Ruddlesden–Popper Ba3Sn2O7 by HSE06 hybrid DFT => total spin moment 0.00 μB per formula unit
RhSbTe (Pnma) by r2SCAN meta-GGA => net moment 0.00 μB/formula unit
Ag6CdSb (Pmm2) by r2SCAN meta-GGA => total magnetic moment per formula unit 0.00 Bohr magnetons
ZnSn7Nb8O28 (C2) by r2SCANh => total magnetic moment 0.00 μB per formula unit
TaSn2 (Fddd) by DFT (PBEsol) => net moment per formula unit 0.00 μB
Mn5Fe2Ni3 (P4/mmm) by r2SCAN meta-GGA (remark: doubtful: it relaxed to a cell whose proportions differ from the given one's by over 8%; another spin order may be lower) => total magnetic moment per formula unit 26.62 Bohr magnetons
AuAgCo6In4 (P3m1) by r2SCAN meta-GGA (remark: another spin order may be lower) => net moment 10.18 μB/formula unit
RuAgCu2 (I-4m2) by AM05 => total spin moment per formula unit 0.35 μB
BaTaO3 (Pm-3m) by DFT (PBEsol) => net moment 0.00 μB/formula unit
K2MgSnSe4 (I-42m) by DFT (PBE) => magnetic moment 0.00 μB/formula unit
Ti4GeSi3 (P2_1/m) by r2SCAN meta-GGA => magnetic moment 0.00 μB/formula unit
rocksalt cadmium sulfide by r2SCAN+rVV10 => magnetic moment 0.00 μB/formula unit